First-principles data

crystal	space group	system	functional	remark	result
YCu$_2$ScTe$_4$	P2/m	-	r2SCAN	-	r2SCAN phonon thermal conductivity in the a direction at 300 K from Boltzmann transport theory 1.37 W/m·K; BTE-calculated b-direction phonon thermal conductivity κ$_{ph}$ at 300 K in r2SCAN 2.32 W/m·K; lattice thermal conductivity κ$_L$ in the c direction at 300 K from the phonon BTE with the r2SCAN functional 1.58 W/m·K; phonon MFP at 50% of cumulative κ$_L$ at 300 K from the Boltzmann transport equation with r2SCAN 33.0 nm; isotopically pure average lattice thermal conductivity at 300 K (r2SCAN, BTE) 1.77 W/m·K; Γ$_{4ph}$/Γ$_{total}$ of heat-carrying phonons at 300 K (r2SCAN, BTE) 16.9 %
Au2SnBi	R3m	-	r2SCAN+rVV10	-	ρ × λ (worst axis) 11.4 ×10⁻¹⁶ Ω m²
Rb$_3$AuSn$_4$	Pmmn	-	r2SCAN	-	elastic shear modulus 8.2 GPa; elastic modulus 20.9 GPa; Poisson's ratio 0.28; volumetric mass density 4.85 g/cm^3; incompressibility K 14.6 GPa; universal anisotropy index A^U 1.6
LiN$_3$·H$_2$O	P6$_3$/mcm	electrons	r2SCAN + spin-orbit coupling	-	Seebeck coefficient at 600 K and a carrier concentration of 1e+18 cm⁻³ -654 μV K⁻¹; Seebeck coefficient at 600 K and a carrier concentration of 1e+19 cm⁻³ -456 μV K⁻¹; Seebeck coefficient at 600 K and a carrier concentration of 1e+20 cm⁻³ -261 μV K⁻¹; Seebeck coefficient at 600 K and a carrier concentration of 1e+21 cm⁻³ -90 μV K⁻¹
ZnIn$_2$SnN$_4$	I$\bar{4}$2m	-	r2SCAN	-	minimum optical phonon frequency ω$_{min}$ at the Γ point (imaginary modes negative) 129.8 cm^-1
orthorhombic thulium orthoferrite	-	(001) facet, terminated by 2 O over O	r2SCAN+U	4f moments left out	site-projected magnetic moment of the outermost Fe atoms 3.79 μB
BiGeTe3	P-31m	Sb on Te's site, in the growth that favours it most	r2SCAN+rVV10 with HSE06 band edges	-	formation energy E$_f$ of the defect with charge +1 for a Fermi level at the top of the valence band 0.89 eV; formation energy E$_f$ of the defect with charge 0 for a Fermi level at the top of the valence band 0.89 eV; formation energy E$_f$ of the defect with charge -1 for a Fermi level at the top of the valence band 0.91 eV
C$_6$H$_{10}$O	P2$_1$2$_1$2$_1$	-	r2SCAN+rVV10 shifted to the HSE06 gap	-	long-wavelength refractive index 1.60; high-frequency dielectric constant ε$_∞$ 2.55; n at 589 nm 1.61; Δn (long-wavelength limit) 0.064; birefringence (λ = 589 nm) 0.068; Abbe number (ν$_d$) 63
ZnGaAlSe4	I-4	-	MACE-MPA-0 (machine-learned potential)	-	ΔE$_f$ -0.75 eV atom⁻¹
Sr$_2$Cu$_4$AsP$_3$	P$\bar{4}$m2	-	r2SCAN	-	number of 3d electrons per copper atom in filled states 9.7; centre of gravity of the occupied Cu 3d states with respect to the Fermi energy -3.23 eV; number of 4s electrons per arsenic atom in filled states 1.8; centre of gravity of the occupied As 4s states with respect to the Fermi energy -11.21 eV; number of 4p electrons per arsenic atom in filled states 3.9; centre of gravity of the occupied As 4p states with respect to the Fermi energy -3.81 eV
MnV$_3$O$_8$	Cm	-	r2SCAN+U	-	d$_{NN}$(V–O) 1.61 Å; d$_{NN}$(Mn–O) 1.92 Å
Cu$_2$CdSnTe$_3$Se	Cm	-	r2SCAN+rVV10	-	elastic constant C$_{44}$ 28.4 GPa; elastic constant C$_{55}$ 27.6 GPa; elastic constant C$_{66}$ 12.4 GPa; elastic constant C$_{15}$ -0.5 GPa; elastic constant C$_{25}$ 0.3 GPa; elastic constant C$_{35}$ -0.1 GPa
Sc4AuSiC2	P-6m2	-	r2SCAN	-	CIELAB lightness 80; a* (CIELAB colour) 0.00; color parameter b* 1; C* (CIELAB color) 2
amorphous Al2O3	-	interstitial O, mean over sites	HSE06	this method failed its lab check; a learned potential made the glass	effective correlation energy U_eff at q = 0 1.49 eV; effective correlation energy U_eff at q = -1 -0.44 eV
CaRu$_2$P$_2$	I4/mmm	strontium on the calcium site (Sr$_{\mathrm{Ca}}$), 1 in 5	PET-OMat-S (machine-learned potential)	-	energy of substitution 0.23 eV
NiPd$_2$Te$_2$	Ibam	dilute Se solute	r2SCAN	it replaces Te	enthalpy of solution at saturation 0.37 eV; solute relaxation volume -4.8 Å³ per solute atom